{"compound": "PdTeSe", "space_group": "P3m1", "method": "DFT-r2SCAN", "volume of the conventional unit cell (3 atoms) [Å³]": 67.53, "volume per atom [Å³]": 22.51}
{"compound": "Ba2Cd2P2Te", "space_group": "R-3m", "method": "r²SCAN+rVV10", "volume of the conventional unit cell (hexagonal axes) [Å³]": 628.1, "number of atoms in the cell": 21, "volume per atom [Å³]": 29.91}
{"compound": "Ag8In3", "space_group": "C2/m", "method": "DFT-r2SCAN", "volume of the conventional unit cell [Å³]": 406.6, "number of atoms in the cell": 22}
{"compound": "LaYIrO5", "space_group": "C2/m", "method": "DFT-r2SCAN", "volume of the conventional unit cell [Å³]": 465.6, "number of formula units Z": 4, "volume per atom [Å³]": 14.55}
{"compound": "ScCrC2", "space_group": "P63/mmc", "method": "r²SCAN+rVV10", "volume of the conventional unit cell [Å³]": 82.56, "number of formula units Z": 2}
{"compound": "NiAl2", "space_group": "Immm", "method": "r²SCAN+rVV10", "volume of the conventional unit cell (6 atoms) [Å³]": 84.88, "volume per atom [Å³]": 14.15}
{"compound": "LiSr2PdH5", "space_group": "Pmmm", "method": "DFT-HSE06", "volume of the conventional unit cell (Z = 1) [Å³]": 112.6}
{"compound": "Ta2NbPS10", "space_group": "Pmm2", "method": "DFT-PBEsol", "remark": "doubtful: the cell's symmetry or starting geometry may have kept it from a lower structure", "volume of the conventional unit cell [Å³]": 300.5, "number of formula units Z": 1, "volume per atom [Å³]": 21.46}
{"compound": "AuIn2", "space_group": "Fm-3m", "method": "r²SCAN+D3(BJ)", "volume of the conventional unit cell [Å³]": 279.0, "number of atoms in the cell": 12}
{"compound": "LaYW2N6", "space_group": "Amm2", "method": "DFT (LDA)", "volume of the conventional unit cell [Å³]": 277.1, "number of atoms in the cell": 20, "volume per atom [Å³]": 13.86}
{"compound": "LiCaPb", "space_group": "P-6m2", "method": "DFT-r2SCAN", "volume of the conventional unit cell (9 atoms) [Å³]": 231.6}
{"compound": "Y2InN3", "space_group": "Pmmm", "method": "DFT-PBEsol", "volume of the conventional unit cell [Å³]": 165.6, "number of formula units Z": 2}
{"compound": "RuB", "space_group": "P63/mmc", "method": "DFT-r2SCAN", "volume of the conventional unit cell [Å³]": 40.52, "number of formula units Z": 2}
{"compound": "Cu2Hg2Se2IBr", "space_group": "P21", "method": "HSE06+D3", "volume of the conventional unit cell (16 atoms) [Å³]": 413.1}
{"compound": "CaMgLaAg", "space_group": "P4mm", "method": "DFT-r2SCAN", "volume of the conventional unit cell (4 atoms) [Å³]": 115.0, "volume per atom [Å³]": 28.75}
{"compound": "Tl2FeCl5", "space_group": "Cmcm", "method": "r²SCAN+U+rVV10", "volume of the conventional unit cell (32 atoms) [Å³]": 910.4}